r²SCAN+rVV10 predicts that LiGe2SbTe4 (Cmmm) has an average volume per atom of 27.0 Å^3/atom.
hybrid DFT (HSE06) gives Mn2P2S3Se3 (R3) (+1% biaxial strain parallel to (0001), zero out-of-plane strain) a theoretical electronic band gap of 2.63 eV.